Compound, Space group, Functional, Remark, Result
monoclinic C2H12In2N2, #14, rVV10, -, cell volume V 385.9 Å³; number of atoms in the cell 36
CuInO2, P3m1, MACE-MPA-0 (machine-learned potential), -, cell volume V (Z = 1) 58.01 Å³
benitoite-type BaGe3O9Ti, -, r2SCAN, -, cell volume V 411.3 Å³; number of formula units Z 2
monoclinic AgCr8Ir4Mg2Pd9, #6, r2SCAN, -, cell volume V 349.4 Å³; number of atoms in the cell 24
trigonal Li2O9Pt2Ti2, #165, r2SCAN, -, cell volume V (Z = 2) 312.6 Å³
orthorhombic Rh2SmSn4, #62, r2SCAN, -, cell volume V (28 atoms) 592.5 Å³
trigonal F6LiNaZr, #149, HSE06, -, cell volume V 123.4 Å³; number of formula units Z 1; volume per atom 13.71 Å³
orthorhombic Ge2SSe2Sn, #44, SOGGA11, doubtful: it relaxed to a cell whose proportions differ from the given one's by over 8%, cell volume V 259.2 Å³; number of atoms in the cell 12; volume per atom 21.60 Å³
hexagonal CdN2Si, #187, r2SCAN+D3(BJ), -, cell volume V (Z = 1) 57.01 Å³; volume per atom 14.25 Å³
orthorhombic NiPtSi, #62, r2SCAN, -, cell volume V (12 atoms) 151.1 Å³; volume per atom 12.59 Å³
triclinic C22H15Br2O6P, #1, r2SCAN+D3(BJ), -, cell volume V 516.7 Å³; number of formula units Z 1
Al4B3As7, R3m, PET-OMAD-S (machine-learned potential), -, "cell volume V (hexagonal axes, Z = 3) 792.6 Å³"
Co4Ag3, I4/mmm, r2SCAN, doubtful: it relaxed to a cell whose proportions differ from the given one's by over 8%, cell volume V 193.8 Å³; number of atoms in the cell 14; volume per atom 13.84 Å³
CsRb2BiO4, Pmn21, r2SCAN, -, cell volume V (Z = 2) 389.0 Å³; volume per atom 24.31 Å³
orthorhombic GaInSb2Te6, #44, r2SCAN, -, cell volume V 610.6 Å³; number of formula units Z 2; volume per atom 30.53 Å³
SmCuIn, P-62m, r2SCAN, -, cell volume V 195.7 Å³; number of atoms in the cell 9; volume per atom 21.74 Å³
triclinic AgBi3S6, #2, LDA, -, cell volume V (Z = 1) 232.7 Å³; volume per atom 23.27 Å³
Re2STe3, P-3m1, rev-vdW-DF2, -, cell volume V 271.9 Å³; number of atoms in the cell 12
hexagonal MoP, #194, PBEsol, -, cell volume V (Z = 2) 56.61 Å³
alpha-Cl4Th, -, r2SCAN+SOC, -, cell volume V (Z = 4) 546.5 Å³
hexagonal MoNRe, #186, r2SCAN, -, cell volume V 69.90 Å³; number of atoms in the cell 6
rhombohedral NaNbO3, #160, PBE, -, cell volume V (hexagonal axes) 191.4 Å³; number of atoms in the cell 15
tetragonal CuGeNd, #109, r2SCAN, -, cell volume V 250.8 Å³; number of atoms in the cell 12
KNbB2O6, Cc, r2SCAN+rVV10, -, cell volume V 516.8 Å³; number of atoms in the cell 40